| formula | space group | theory | result |
|---|---|---|---|
| InZn4P5 | P21/m, no. 11 | r2SCAN+rVV10 | conventional cell volume (Z = 2) 393.4 Å³ |
| CuEuLaS3 | Pnma, no. 62 | r2SCAN meta-GGA | conventional cell volume (Z = 4) 523.7 Å³; volume per atom 21.82 Å³ |
| Cd3ZnTe4 | P-43m, no. 215 | DFT-LDA | unit cell volume 250.5 Å³; number of formula units Z 1 |
| Rb4I3 | I4/mmm, no. 139 | r2SCAN+rVV10 | unit-cell volume 1345 Å³; number of formula units Z 4 |
| PdSeO4 | C2/c, no. 15 | r2SCAN meta-GGA | unit cell volume (24 atoms) 368.4 Å³ |
| Cu2LaCaAs2 | P-3m1, no. 164 | PET-OMat-S (machine-learned potential) | volume of the unit cell (6 atoms) 125.9 Å³ |
| C4H4Br2HgN2 | C2/c, no. 15 | HSE06+D3(BJ) | unit cell volume 733.7 Å³; number of atoms in the cell 52 |
| HgCdSe2 | P3m1, no. 156 | GGA-PBEsol | volume of the unit cell (4 atoms) 114.6 Å³; volume per atom 28.66 Å³ |
| CdMgS2 | R3m, no. 160 | GGA-PBEsol | volume of the unit cell (hexagonal axes) 283.7 Å³; number of atoms in the cell 12 |
| Ni2PdCoGe4 | Pm, no. 6 | GGA-PBE | unit cell volume (8 atoms) 115.7 Å³ |
| Re2WHfN6 | Amm2, no. 38 | r2SCAN meta-GGA | volume of the conventional unit cell (Z = 2) 228.4 Å³ |
| CuIr | Cmmm, no. 65 | PET-OMat-S (machine-learned potential) | volume of the conventional unit cell (4 atoms) 54.80 Å³ |